First-principles data

| Compound | Space group | Functional | Result |
|---|---|---|---|
| Ti3Co3RhAl | C2221, orthorhombic | DFT-r2SCAN | conventional cell volume 427.8 Å³; number of atoms in the cell 32 |
| InAl2BN4 | P3m1, trigonal | DFT-r2SCAN | unit cell volume 84.42 Å³; number of formula units Z 1 |
| TaTe4 | P4/mcc, tetragonal | DFT-PBEsol | unit-cell volume 287.9 Å³; number of formula units Z 2 |
| CsMgH3 | R-3m, rhombohedral | DFT-PBEsol | unit cell volume (hexagonal axes, Z = 9) 720.6 Å³ |
| LiZrRuSb | F-43m, cubic | DFT-r2SCAN | unit-cell volume 264.7 Å³; number of atoms in the cell 16; volume per atom 16.54 Å³ |
| BiSbS3 | C2/m, monoclinic | PBE+D3(BJ) | unit-cell volume 480.9 Å³; number of atoms in the cell 20; volume per atom 24.05 Å³ |
| ZnIn2Te2Se2 | C2, monoclinic | DFT-HSE06 | unit-cell volume 437.0 Å³; number of atoms in the cell 14 |
| SrGa2O4 | P21/c, monoclinic | r2SCANh | unit-cell volume 799.1 Å³; number of atoms in the cell 56 |